DFT results

crystal; space group; case; theory; remark; result
gallium replacing silicon at the sevenfold interface between CoSi2(001) and Si(001); -; incorporated dose: 1.69x10^14 at/cm2; r2SCAN; "another sort of site lies lower; a nearly equal site gives another shift; the contact is strongly strained; an idealized interface; this method failed its lab check"; "segregation energy relative to bulk silicon -0.52 eV; E_seg (relative to bulk CoSi2) -0.41 eV; relative solute energy in bulk CoSi2 (solute in bulk Si taken as zero) -0.11 eV"
Li8Ta2O9; P-1; substitutional Cl on the O site (Cl(O)), 2i position, fractional coordinates 0.42, 0.36, 0.06; r2SCAN with HSE06 band edges; further charges may be stable; "ZPL for capture of a valence-band hole (initial charge state 0) 4.53 eV; Franck–Condon relaxation energy on hole trapping by the 0 charge state 1.03 eV; average phonon energy for hole capture in charge state 0 88 meV; Huang–Rhys factor (lower bound) for hole capture in the 0 charge state 11.7; classical activation energy for non-radiative capture of a hole by the defect with charge 0 3.00 eV; peak photon energy emitted if hole capture by the 0 charge state is radiative 3.51 eV"